TiS5 in Cmcm; r²SCAN+rVV10; average Bader volume of Ti 8.5 Å³; average Bader volume of S 22.5 Å³
SiPBr in Pmn2₁; r²SCAN+rVV10; average Bader volume of Si 8.5 Å³; average Bader volume of P 29.6 Å³; average Bader volume of Br 34.6 Å³
Pd14CuSn in Amm2; r2SCAN; average Bader volume of Pd 15.3 Å³; average Bader volume of Cu 11.6 Å³; average Bader volume of Sn 14.8 Å³
TiMo₅ in C2/m; r2SCAN; average Bader volume of Ti 9.8 Å³; average Bader volume of Mo 16.7 Å³
RbTlPuF6 in P-31c; r²SCAN+U; average Bader volume of Rb 28.1 Å³; average Bader volume of Tl 33.5 Å³; average Bader volume of Pu 16.7 Å³; average Bader volume of F 18.1 Å³
Hf₂Ti₃Fe₂ in C2/m; r2SCAN; average Bader volume of Hf 18.7 Å³; average Bader volume of Ti 12.7 Å³; average Bader volume of Fe 20.5 Å³
BaRu₂In₉ in P6/mmm; r2SCAN; average Bader volume of Ba 31.1 Å³; average Bader volume of Ru 20.4 Å³; average Bader volume of In 24.8 Å³
Ca₃Ni₆RuB₂ in R-3m; r2SCAN; average Bader volume of Ca 12.5 Å³; average Bader volume of Ni 14.3 Å³; average Bader volume of Ru 22.2 Å³; average Bader volume of B 8.1 Å³
Tl₃MnO₆ in R-3; r2SCAN; average Bader volume of Tl 17.2 Å³; average Bader volume of Mn 7.3 Å³; average Bader volume of O 12.9 Å³
Sr₃Mg₉Zn₂ in Immm; r2SCAN; average Bader volume of Sr 23.4 Å³; average Bader volume of Mg 23.4 Å³; average Bader volume of Zn 52.6 Å³
C7H6N2O5 in Cc; r²SCAN+rVV10; average Bader volume of C 9.2 Å³; average Bader volume of H 5.9 Å³; average Bader volume of O 15.2 Å³; average Bader volume of N 6.8 Å³
SrAu₄ in C2/m; r2SCAN; average Bader volume of Sr 17.7 Å³; average Bader volume of Au 23.4 Å³